Calculated properties

* YSc2SnN [P4/mmm]: DFT (r2SCAN) wavelength (dip in reflectance) 540 nm, reflectance (dip in reflectance) 32 %
* Rb5Se3 [No. 87]: r2SCAN+rVV10 shifted to the HSE06 gap calculated onset above band gap 1.71 eV, onset of direct absorption at 10 per μm 4.43 eV, direct absorption at 589 nm 0.64 per μm, efficiency of an ideal solar cell 0.5 μm thick by direct absorption 10.7 %
* Ra2GdSbO6 [Fm-3m]: DFT (r2SCAN) effective density of valence states at 300 K 1.1e+21 per cm³, distance to the next valence band of its spin 0.00 eV, distance to the valence top of the other spin 0.00 eV
* BeSe(110)/CuAlS2(110) heterojunction: r2SCAN+rVV10 with dielectric-dependent hybrid r2SCAN band edges (remark: this method missed its lab check) conduction offset (film less substrate) 0.13 eV
* ScInAl2N4 [P-4m2], at 5 GPa: DFT (PBEsol) lowest optical phonon at the zone centre (negative if imaginary) 113.3 cm⁻¹, mean lattice thermal conductivity at 300 K 59.27 W/(m K), lattice thermal conductivity across the c axis at 300 K 78.17 W/(m K), lattice thermal conductivity along the c axis at 300 K 21.45 W/(m K), mean lattice thermal conductivity at 300 K with a single isotope of each element 59.48 W/(m K)
* ZnIn2Te4 [No. 82]: r2SCAN+rVV10 electron density of states mass 0.15 m_e, effective density of conduction states at 300 K 1.4e+18 per cm³, distance to the next conduction band 0.30 eV, hole mass 0.50 m_e, hole density of states mass 1.3 m_e, effective density of valence states at 300 K 3.6e+19 per cm³
* Sc2CF2 [R-3m]: r2SCAN + spin-orbit coupling valence spin splitting 0.00 meV, valence spin splitting coefficient α 0.00 eV Å, conduction spin splitting 0.00 meV, conduction spin splitting coefficient α 0.00 eV Å
* white P [P-1], at 0.5 GPa: r2SCAN+D3(BJ) lowest optical phonon at the zone centre (negative if imaginary) 23.82 cm⁻¹
* AuCu3-type ScPd3, neutral vacant Pd site (Va_Pd), Pd-rich: DFT (r2SCAN) unrelaxed formation energy 1.83 eV, change of net moment 0.0 μB
* SrYON [No. 57]: DFT (r2SCAN) nearest neighbours (Y–O) 2.28 Å, nearest neighbours (Y–N) 2.29 Å, nearest neighbours (Sr–N) 2.51 Å
* Bi2GeSe4 [No. 166]: HSE06 + spin-orbit coupling undoped Seebeck coefficient (a, 300 K) -115 μV/K, undoped Seebeck coefficient (a, 600 K) -58 μV/K, undoped Seebeck coefficient (a, 900 K) -30 μV/K, undoped Seebeck coefficient (c, 600 K) 224 μV/K, undoped Seebeck coefficient (c, 900 K) 324 μV/K
* a-Hf0.6P0.4O1.6N0.4 deposited on 4H-SiC: r2SCAN with hybrid band edges (remark: a learned potential made the glass; this method failed a lab check: barrier for electrons) electron barrier 1.714 eV
* Li3CmTe3 [No. 148]: r2SCAN+rVV10 electron density of states mass 19 m_e, effective density of conduction states at 300 K 2.1e+21 per cm³, distance to the next conduction band of its spin 0.01 eV, hole mass 0.69 m_e, hole density of states mass 0.95 m_e, effective density of valence states at 300 K 2.3e+19 per cm³
* PtAuTeO6 [C2/c]: DFT (r2SCAN) electrons per atom (filled shells, Pt 5d) 7.6, band centre from the valence band top (filled shells, Pt 5d) -4.15 eV, electrons per atom (filled shells, Au 5d) 9.2, band centre from the valence band top (filled shells, Au 5d) -2.82 eV, electrons per atom (filled shells, Te 5s) 0.8, band centre from the valence band top (filled shells, Te 5s) -10.53 eV
* CoB [No. 62]: DFT (PBEsol) magnetic moment 0.00 μB per atom
* Nb3Fe8Cu [No. 160]: DFT (r2SCAN) volume 13.2 Å³ per atom
* C8H10Cl2N6Zn [No. 15]: hybrid DFT (HSE06) calculated band gap 3.93 eV
* La5Pd2O12 [C2/m]: DFT (r2SCAN) rms displacement at 298 K (O, a) 0.084 Å, rms displacement at 298 K (O, b) 0.081 Å, rms displacement at 298 K (O, c) 0.086 Å
* La3Al2CrO9 [No. 164]: r2SCAN+U Curie Weiss temperature -34 K
* LiCuNp2O2Se2 [No. 115]: hybrid DFT (HSE06) calculated band gap 2.32 eV
* BaSrPdIn [R3m]: r2SCAN+rVV10 mean Bader basin volume (Ba) 43.8 Å³, mean Bader basin volume (Sr) 38.4 Å³, mean Bader basin volume (Pd) 34.4 Å³, mean Bader basin volume (In) 38.5 Å³
* W3Se2S4 [P3m1]: r2SCAN + spin-orbit coupling (remark: The undoped crystal's own electrons and holes change the coefficient by 10 μV/K or more up to 10¹⁹ per cm³ at 900 K, and the second set's often at heavier doping and lower temperature too. Those values hang on the gap, and on giving electrons and holes the same relaxation time. r2SCAN usually makes a gap too narrow. HSE06 gives these bands a gap of 1.06 eV) undoped Seebeck coefficient (a, 600 K) -208 μV/K, undoped Seebeck coefficient (a, 900 K) -172 μV/K
* Ba3MgFe2O9 [No. 164]: r2SCAN+U volume 12.5 Å³ per atom
* La2Co5B4 [No. 69]: hybrid DFT (HSE06) density of states within about 0.4 eV of the Fermi level 0.257 states/eV per atom
* NiO [R-3m]: DFT-LDA largest spin moment on one atom 1.199 μB; vs experiment: ordered moment 2 μB (rhombohedral, for Ni, neutron diffraction)
* LiNiUS3 [No. 11]: DFT (r2SCAN) site moments (Ni) -0.80 μB, site moments (U) 1.90 μB
* RaWN3 [No. 12]: DFT (r2SCAN) hole mass (normal to the bc plane) 1.7 m_e, hole mass (along b) 2.4 m_e, hole mass (along c) 4.0 m_e
* Ba2P7Br [No. 11]: DFT (r2SCAN) magnetic moment 0.00 μB per atom
* ordered K0.5Na0.5SnSb [No. 156], temperature: 300, bands: hse06, carriers: electrons, doping: 19: r2SCAN's bands fitted to HSE06's (with spin-orbit coupling) band gap of the bands used, in HSE06 with spin-orbit coupling 0.33 eV
* Sr2Ir3CuGe4 [P-4m2]: DFT (r2SCAN) reflectance (450 nm) 46 %, reflectance (550 nm) 52 %, reflectance (633 nm) 63 %, reflectance (650 nm) 65 %
* ordered Cd0.5Zn0.5Te0.75Se0.25 (11-1) [No. 5], terminated by ZnTe over CdTe, from the bulk band edges: r2SCAN+rVV10 surface electron affinity 4.22 eV
* LaPtO3 [No. 11]: DFT (r2SCAN) site moments (Pt) 0.38 μB